First-principles data

Q: What does PBEsol give for Ti on 2-plane MgS on InP(110)?
A: The log10 of the gap-state density at midgap is 12.85 per eV and cm² and the work of separation (WoS) is 1.24 J m⁻².